Calculated properties

- LiTaTe2 [P63/mmc]: LDA lowest q = 0 optical phonon frequency ν$_{opt}$ (minus sign if imaginary) 34.28 cm^-1
- Pd$_{5}$Ni [P4/mmm]: HISS (remark: doubtful) lowest q = 0 optical phonon frequency ν$_{opt}$ (minus sign if imaginary) -150.2 cm^-1
- Na2PbGeCl6 [R3]: PBEsol lowest q = 0 optical phonon frequency ν$_{opt}$ (minus sign if imaginary) 56.08 cm^-1, average ε$_{∞}$ 3.904, long-wavelength index of refraction (isotropic average) 1.976
- Ga7PAs6 [I-4m2], on the lattice of Ga7PSb6: PBEsol lowest q = 0 optical phonon frequency ν$_{opt}$ (minus sign if imaginary) 41.84 cm^-1
- PtAg$_{3}$ [Pm$\bar{3}$m], under 8 GPa: PBEsol lowest q = 0 optical phonon frequency ν$_{opt}$ (minus sign if imaginary) 130.6 cm^-1
- Cs$_{2}$PbCl$_{2}$At$_{2}$ [I4/mmm]: HSE06 lowest q = 0 optical phonon frequency ν$_{opt}$ (minus sign if imaginary) 21.23 cm^-1
- BaSr$_{3}$Cl$_{4}$F$_{4}$ [I4mm]: HSE06 lowest q = 0 optical phonon frequency ν$_{opt}$ (minus sign if imaginary) 61.04 cm^-1
- Rb2LiBi [Cmcm]: r2SCAN lowest q = 0 optical phonon frequency ν$_{opt}$ (minus sign if imaginary) 39.45 cm^-1